DFT results

* Al-Pb compound Al2Pb (#225): DFT-LDA cell volume V 307.0 Å³, number of atoms in the cell 12, volume per atom 25.59 Å³